Calculated properties

r2SCAN+rVV10 run on C4H16CaCl2N8O4 in P21/c finished: electron mass (along b) = 0.69 m_e, electron mass (at 3° from c) = 0.89 m_e, electron mass (at 3° from the normal to the bc plane) = 2.2 m_e
HSE06 run on CaBiSbO6 in P-31c finished: calculated band gap = 3.27 eV
r2SCAN+rVV10 shifted to the HSE06 gap run on Rb2NaZnCl5 in Cmc21 finished: onset of direct absorption at 1 per μm = 5.03 eV, calculated onset above band gap = 0.32 eV, onset of direct absorption at 10 per μm = 7.30 eV, direct absorption at 589 nm = 0.00 per μm, efficiency of an ideal solar cell 0.5 μm thick by direct absorption = 0.0 %
HSE06 run on rock-salt KCl in Fm-3m finished: calculated least direct gap = 6.41 eV; vs experiment: band gap 8.4 eV (direct)
r²SCAN run on CrMn2Ni in P4/mmm, uniaxial strain ∥ [100]: +1.5%, transverse dimensions constant (remark: doubtful) finished: calculated band gap = 0.00 eV
r2SCAN with HSE06 band edges run on Al11O15N in P1, N-on-O antisite defect, 1a site at (0.78, 0.74, 0.99) finished: zero phonon line (electron capture at charge 0) = 4.44 eV, relaxation energy (electron capture at charge 0) = 1.27 eV, mean phonon energy (electron capture at charge 0) = 82 meV, lower bound on the Huang Rhys factor (electron capture at charge 0) = 15.5, classical barrier to nonradiative capture (electron capture at charge 0) = 1.97 eV, emission peak if radiative (electron capture at charge 0) = 3.17 eV
r2SCAN+U run on SrMn(PO4)2 in P-3, T = 300 K finished: median speed (heat carriers along the worst direction) = 2.0 km/s, median lifetime (heat carriers along the worst direction) = 1.9 ps
r²SCAN run on Tl2SnF6 in P-3m1 finished: field gradient Vzz (Tl) = -0.128 ×10²¹ V/m², field gradient's asymmetry (Tl) = 0.00, field gradient Vzz (Sn) = 2.62 ×10²¹ V/m², field gradient's asymmetry (Sn) = 0.00, field gradient Vzz (F) = 10.9 ×10²¹ V/m², field gradient's asymmetry (F) = 0.14